r2SCAN with HSE06 band edges predicts that the V_Al defect in monoclinic Cu2GaAlSe2S2 [No. 5] (in the growth that favours it most) (remark: further charges may be stable) has a formation energy (charge +1, Fermi level at VBM) of 3.13 eV, a formation energy (charge 0, Fermi level at VBM) of 2.22 eV, a formation energy (charge -2, Fermi level at VBM) of 3.72 eV and a formation energy (charge -3, Fermi level at VBM) of 4.74 eV. r2SCAN with HSE06 band edges predicts that C on O's site in SrBe3O4 [P-62c] (site 2d at 2/3 1/3 0.25, in the growth that favours it most) (remark: further charges may be stable) has a formation energy (charge +4, Fermi level at VBM) of -3.26 eV, a formation energy (charge +3, Fermi level at VBM) of -2.27 eV, a formation energy (charge +2, Fermi level at VBM) of -0.62 eV, a formation energy (charge +1, Fermi level at VBM) of 1.27 eV, a formation energy (charge 0, Fermi level at VBM) of 3.40 eV and a formation energy (charge -1, Fermi level at VBM) of 7.33 eV. r2SCAN+rVV10 with HSE06 band edges gives Cu on Si's site in stannite Cu2HgSiTe4 [I-42m] (in the growth that favours it most) (remark: further charges may be stable) a formation energy (charge -2, Fermi level at VBM) of 1.80 eV and a formation energy (charge -3, Fermi level at VBM) of 2.91 eV. r2SCAN+rVV10 with HSE06 band edges predicts that the H_i defect in monoclinic Ag2CdSnSe3S [No. 8] (in the growth that favours it most) has a formation energy (charge +1, Fermi level at VBM) of 0.69 eV, a formation energy (charge 0, Fermi level at VBM) of 1.50 eV and a formation energy (charge -1, Fermi level at VBM) of 2.73 eV. r2SCAN with HSE06 band edges gives the Sb_Ge defect in tetragonal Be2GeSiAs4 [No. 82] (in the growth that favours it most) a formation energy (charge +1, Fermi level at VBM) of 0.24 eV and a formation energy (charge 0, Fermi level at VBM) of 1.44 eV. r2SCAN with HSE06 band edges gives the In_Si defect in monoclinic BaRh2Si9 [No. 15] (site 8f at 0.0 0.34 0.52, in the growth that favours it most) a formation energy (charge 0, Fermi level at VBM) of 1.70 eV and a formation energy (charge -1, Fermi level at VBM) of 1.70 eV. r2SCAN with HSE06 band edges gives the Sr_i defect in tetragonal SrTiO3 [No. 99] (in the growth that favours it most) (remark: further charges may be stable; By its imaginary polar vibration the perfect crystal would distort at 0 K, and these numbers are for the undistorted form) a formation energy (charge +2, Fermi level at VBM) of 0.05 eV, a formation energy (charge +1, Fermi level at VBM) of 3.40 eV and a formation energy (charge 0, Fermi level at VBM) of 6.76 eV. r2SCAN+rVV10 with HSE06 band edges predicts that Al on Y's site in Sr2YAlTe5 [Cmc21] (in the growth that favours it most) has a formation energy (charge +2, Fermi level at VBM) of 1.02 eV, a formation energy (charge +1, Fermi level at VBM) of 0.79 eV, a formation energy (charge 0, Fermi level at VBM) of 0.81 eV, a formation energy (charge -1, Fermi level at VBM) of 2.39 eV and a formation energy (charge -2, Fermi level at VBM) of 4.34 eV. r2SCAN+rVV10 with HSE06 band edges gives Li on Sr's site in rock-salt SrSe [Fm-3m] (in the growth that favours it most) (remark: further charges may be stable) a formation energy (charge +1, Fermi level at VBM) of 1.79 eV, a formation energy (charge 0, Fermi level at VBM) of 1.41 eV and a formation energy (charge -1, Fermi level at VBM) of 1.91 eV. r2SCAN with HSE06 band edges predicts that the Ti_Si defect in β-Si3N4 [No. 176] (in the growth that favours it most) has a formation energy (charge 0, Fermi level at VBM) of 1.47 eV, a formation energy (charge -1, Fermi level at VBM) of 5.37 eV, a formation energy (charge -2, Fermi level at VBM) of 10.80 eV, a formation energy (charge -3, Fermi level at VBM) of 16.82 eV and a formation energy (charge -4, Fermi level at VBM) of 22.72 eV. r2SCAN with HSE06 band edges predicts that the N_C defect in 4H-SiC (site 2b at 1/3 2/3 0.44, in the growth that favours it most) (remark: further charges may be stable) has a formation energy (charge +1, Fermi level at VBM) of -1.30 eV, a formation energy (charge 0, Fermi level at VBM) of 1.79 eV and a formation energy (charge -1, Fermi level at VBM) of 5.49 eV. r2SCAN with HSE06 band edges predicts that the V_S defect in rhombohedral KPt2S3 [No. 166] (in the growth that favours it most) has a formation energy (charge +2, Fermi level at VBM) of 1.13 eV, a formation energy (charge +1, Fermi level at VBM) of 1.35 eV, a formation energy (charge 0, Fermi level at VBM) of 1.87 eV, a formation energy (charge -1, Fermi level at VBM) of 3.73 eV and a formation energy (charge -2, Fermi level at VBM) of 5.93 eV. r2SCAN with HSE06 band edges gives the As_Si defect in tetragonal Cd2SnSiP4 [No. 82] (in the growth that favours it most) a formation energy (charge +1, Fermi level at VBM) of 0.26 eV, a formation energy (charge 0, Fermi level at VBM) of 1.62 eV and a formation energy (charge -1, Fermi level at VBM) of 3.33 eV. r2SCAN with HSE06 band edges gives the H_i defect in Ruddlesden–Popper Ba3Zr2O7 (in the growth that favours it most) a formation energy (charge +1, Fermi level at VBM) of -1.73 eV and a formation energy (charge -1, Fermi level at VBM) of 4.85 eV. r2SCAN with HSE06 band edges predicts that the Cl_O defect in orthorhombic TlVO(SO4)2 [No. 19] (site 4a at 0.21 0.23 0.62, in the growth that favours it most) (remark: further charges may be stable) has a formation energy (charge 0, Fermi level at VBM) of 1.54 eV and a formation energy (charge -1, Fermi level at VBM) of 4.87 eV. r2SCAN with HSE06 band edges gives the P_Si defect in monoclinic RbBaScSi3O9 [No. 14] (site 4e at 0.37 0.74 0.06, in the growth that favours it most) a formation energy (charge +1, Fermi level at VBM) of -3.26 eV and a formation energy (charge -1, Fermi level at VBM) of 7.18 eV. r2SCAN with HSE06 band edges gives the P_S defect in zincblende MgS (in the growth that favours it most) a formation energy (charge 0, Fermi level at VBM) of 1.74 eV and a formation energy (charge -1, Fermi level at VBM) of 3.90 eV. r2SCAN+rVV10 with HSE06 band edges gives Cr on Zn's site in Zn3BeTe4 [P-43m] (in the growth that favours it most) a formation energy (charge +2, Fermi level at VBM) of 1.18 eV, a formation energy (charge +1, Fermi level at VBM) of 0.77 eV, a formation energy (charge 0, Fermi level at VBM) of 0.96 eV and a formation energy (charge -1, Fermi level at VBM) of 2.31 eV. r2SCAN with HSE06 band edges gives the V_Cu defect in kesterite-type Cu2ZnSnSe4 (site 2a at 0 0 0, in the growth that favours it most) a formation energy (charge 0, Fermi level at VBM) of 0.71 eV and a formation energy (charge -1, Fermi level at VBM) of 0.73 eV. r2SCAN with HSE06 band edges gives the V_Cd defect in orthorhombic CdBeSe2 [No. 33] (in the growth that favours it most) a formation energy (charge +2, Fermi level at VBM) of 1.18 eV, a formation energy (charge -1, Fermi level at VBM) of 2.53 eV and a formation energy (charge -2, Fermi level at VBM) of 3.67 eV. r2SCAN with HSE06 band edges gives As on Se's site in YCuSe2 [C2/m] (site 4i at 0.38 0 0.71, in the growth that favours it most) a formation energy (charge 0, Fermi level at VBM) of 1.94 eV and a formation energy (charge -1, Fermi level at VBM) of 2.05 eV. r2SCAN+rVV10 with HSE06 band edges gives the F_Se defect in monoclinic Ba6Te3SeS2 [No. 12] (in the growth that favours it most) a formation energy (charge +1, Fermi level at VBM) of -1.30 eV and a formation energy (charge 0, Fermi level at VBM) of 1.01 eV. r2SCAN with HSE06 band edges gives interstitial H in BaSr3O4 [Cmmm] (in the growth that favours it most) a formation energy (charge +1, Fermi level at VBM) of -1.34 eV and a formation energy (charge -1, Fermi level at VBM) of 4.82 eV. r2SCAN+rVV10 with HSE06 band edges predicts that the Mo_W defect in hexagonal WS2 [No. 187] (site 2h at 1/3 2/3 0.32, in the growth that favours it most) (remark: further charges may be stable) has a formation energy (charge 0, Fermi level at VBM) of -0.01 eV.